Calculated properties

Calculations on In3AuAg3O8 (P-1, triclinic) with DFT-r2SCAN yield an E_hull of 113 meV atom⁻¹, an E_coh of 3.72 eV per atom, a D_calc of 7.05 g/cc and an energy of formation including the spin-orbit interaction of -0.927 eV per atom.
Calculations on MgTe6O13 (R-3, rhombohedral) (at T = 600 K) with DFT-r2SCAN yield a phononic part of the thermal conductivity for heat flow along the crystallographic a axis of 1.2 W/mK, a b-axis lattice thermal conductivity of 1.2 W/mK and a lattice thermal conductivity κl in the c direction of 1.0 W/mK.
Calculations on θ-alumina with DFT-PBEsol yield a directional harmonic mean hole mass ⟨1/mh*⟩⁻¹ of 4.157 m_0.
With DFT-HSE06, we obtain for Cd substituting for Pd (12-fold site) in LaPd8Cu4 (C2/m) (1 in 16) an energy of substitution of -0.41 eV.
With r2SCAN with HSE06 band edges, we obtain for a Ga(Al) center in ordered Ga0.75Al0.25P (I-42m, tetragonal) (at the chemical potential limit most favorable to the defect) a formation energy E_f of the defect with charge 0 for a Fermi level at the top of the valence band of -0.01 eV.
Calculations on SnAg5Mg6 (Immm, orthorhombic) with DFT-r2SCAN yield an interband ε2 at 0.5 eV of 123, an interband ε2 at 0.75 eV of 60, an interband ε2 at 1 eV of 40, an interband ε2 at 1.25 eV of 39, an interband ε2 at 1.5 eV of 33 and an interband ε2 at 2 eV of 21.
With DFT-r2SCAN, we obtain for Zn11PtZr (C2/m, monoclinic) a Vzz(Zr) of -1.82 ×10²¹ V/m², a zirconium electric field gradient (EFG) asymmetry parameter of 0.42, a magnitude of the Zr quadrupole coupling constant of 7.73 MHz and a highest ν_NQR(Zr) of 2.24 MHz.
Calculations on Cu5O4 (Cmmm) with r2SCAN+U yield a ΔEf of -0.68 eV per atom.
With SevenNet-0 (machine-learned potential), we obtain for In4PN2Sb (Pm, monoclinic) (remark: doubtful: it relaxed to a cell whose proportions differ from the given one's by over 8%) a ΔEf of 0.12 eV per atom.
With r2SCAN+rVV10, we obtain for the AgNbO7Se2(310) surface (Cmcm, orthorhombic) (terminated by OSe (out of O2Se), with 2 O, a half layer of Ag, Se, 2 O, O (out of O2Se) and Nb2O2 beneath) a vertical relaxation of surface selenium (negative towards the centre of the slab) of 0.06 Å and a vertical relaxation of surface oxygen (negative towards the centre of the slab) of 0.67 Å.
Calculations on ordered RaTe0.25Se0.75 (Pmmm, orthorhombic) with DFT-HSE06 yield a theoretical Eg of 2.79 eV.
With r2SCAN+rVV10, we obtain for the (110) surface of ZnMnAl4Se8 (P-4) (ending in MnAlSe2 (out of ZnMnAl2Se4) over Al2Se4, from the bulk band edges) a surface ionisation energy of 6.69 eV.
With DFT-r2SCAN, we obtain for AlCuMn4C2 (P-6m2, hexagonal) a ΔEf of -0.09 eV per atom.
Calculations on Sn3Au4Ba2Ge (P-4m2, tetragonal) with DFT-r2SCAN yield an avg. Bader vol. (Ba) of 26.8 Å3, an avg. Bader vol. (Au) of 27.3 Å3, an avg. Bader vol. (Sn) of 23.7 Å3 and an avg. Bader vol. (Ge) of 21.6 Å3.
With DFT-r2SCAN, we obtain for GaDyTe (P-3m1, trigonal) a resistivity ρ at 300 K of 97.1 uOhm cm.
Calculations on holes in BaMgS2O8 (R-3, rhombohedral) with r2SCAN + spin-orbit coupling (remark: The holes are so heavy that they may hop rather than move in bands, which the calculation assumes) yield a maximum PF/τ at 300 K of 12 ×10¹⁰ W/(m K² s), a maximum PF/τ at 600 K of 17 ×10¹⁰ W/(m K² s) and a maximum PF/τ at 900 K of 18 ×10¹⁰ W/(m K² s).
Calculations on CrAgO4 (Cmcm, orthorhombic) with DFT-r2SCAN yield a Vzz(Ag) of 13.4 ×10²¹ V/m², a silver electric field gradient (EFG) asymmetry parameter of 0.21, a Vzz(Cr) of -1.42 ×10²¹ V/m², a chromium electric field gradient (EFG) asymmetry parameter of 0.37, a magnitude of the Cr quadrupole coupling constant of 5.15 MHz and a highest ν_NQR(Cr) of 2.63 MHz.
Calculations on SnRh9Ti2 (P4/mmm, tetragonal) with DFT-r2SCAN yield an average volume per atom of 14.3 Å³ per atom.
With DFT-r2SCAN, we obtain for Na2Sr3CeO6 (C2/m) an avg. Bader vol. (Na) of 8.8 Å3, an avg. Bader vol. (Sr) of 16.7 Å3, an avg. Bader vol. (Ce) of 16.3 Å3 and an avg. Bader vol. (O) of 17.3 Å3.
Calculations on CaEu(OH)2Cl2 (P3m1) with DFT-r2SCAN yield a valence band edge splitting ΔEv between spin channels of 4.95 eV and an opposite-spin CBM relative to the overall CBM of 0.16 eV.
Calculations on Al7Te10 (R32, rhombohedral) with r2SCAN+rVV10 yield a D_calc of 4.45 g/cc, an energy above the convex hull of competing phases of -5 meV atom⁻¹ and an E_coh of 3.54 eV per atom.
With r2SCAN+rVV10, we obtain for C22H44N2O4 (P-1, triclinic) an electron DOS effective mass of 3.0 m_0, an effective density of states for electrons at T = 300 K of 1.3e+20 cm^-3, an energy distance from the lowest conduction band to the next of 0.23 eV, a hole mass of 4.6 m_0, a valence-band density-of-states effective mass of 6.0 m_0 and a valence band effective density of states Nv at 300 K of 3.7e+20 cm^-3.
Calculations on Sn4In2Ba (Cmmm, orthorhombic) with DFT-r2SCAN yield a spectral extent of optical hyperbolicity of 0.00 eV and an average interband ε₂ between 800 and 2500 nm of 58.
With DFT-r2SCAN, we obtain for Ag2RhV2S6 (P-1) a magnitude of the V quadrupole coupling constant of 5.16 MHz and a highest ν_NQR(V) of 1.09 MHz.